| Compound | Symmetry | Theory | Density of states within about 0.2 eV of the Fermi energy [states/eV per atom] | Hill-averaged shear modulus GH [GPa] | VRH-averaged elastic modulus E [GPa] | c11 [GPa] | c12 [GPa] | c44 [GPa] |
|---|---|---|---|---|---|---|---|---|
| AgCuPt | F-43m | DFT-r2SCAN | 0.306 | 27.09 | 76.23 | 175.2 | 117.0 | 25.84 |